Computed values

r2SCAN+rVV10 run on Sr2GeSe2S2 (Ama2, orthorhombic), at 300 K finished: cubic forces at classical thermal displacements percent of harmonic = 18, four phonon percent of heat carrying phonons scattering = 10, tunnelling percent of conductivity = 12
PBEsol+DMFT run on Sc6CrIr5 (Immm), at 1.5 GPa finished: largest lasting moment of a d shell in the paramagnet = 3.717 μB, largest instantaneous moment of a d shell = 3.896 μB
r²SCAN run on La2CuAu2 (C2/m), (20-1) surface finished: work function = 2.89 eV
HSE06 + spin-orbit coupling run on CaSr2BaSb2O (I4mm, tetragonal) finished: undoped carriers of each sign (600 K) = 1.1e+14 per cm³, undoped carriers of each sign (900 K) = 1.4e+16 per cm³
HSE run on Fe3(HPO4)4·4H2O (P2_1/c, monoclinic) finished: calculated band gap = 1.85 eV
r2SCAN+rVV10 run on ScTlLiBr5 (C2/c, monoclinic) finished: mean Bader charge (Li) = 0.90 e, mean Bader charge (Tl) = 0.73 e, mean Bader charge (Sc) = 1.93 e, mean Bader charge (Br) = -0.71 e
revTPSS run on ZrNb2Si2C5 (P3m1), P3m1 order with 20% unlike pairs finished: calculated band gap = 0.00 eV
r2SCAN+U run on NbCu2LaBa2O8 (I4/mcm, tetragonal) finished: mean Bader charge (Ba) = 1.59 e, mean Bader charge (La) = 2.12 e, mean Bader charge (Cu) = 1.09 e, mean Bader charge (Nb) = 2.85 e, mean Bader charge (O) = -1.29 e
r2SCAN+rVV10 shifted to the HSE06 gap run on Pu2MgRb2S6 (C2/m, monoclinic) finished: refractive index at 589 nm (nearly perpendicular to the ab plane) = 2.15, refractive index at 589 nm (along b) = 2.63, refractive index at 589 nm (at 4° from a) = 3.44
r²SCAN run on Hf2TiAl (P4/mmm) finished: mean Bader basin volume (Hf) = 20.0 Å³, mean Bader basin volume (Ti) = 14.3 Å³, mean Bader basin volume (Al) = 21.6 Å³
r2SCAN+U run on Ra6NpO8 (Fm-3m) finished: calculated least direct gap = 1.24 eV, calculated band gap with spin-orbit coupling = 1.03 eV
MEAM (force field) run on CoNi2 (C2/m) (remark: without LO-TO splitting) finished: highest zone-center phonon frequency = 317 cm⁻¹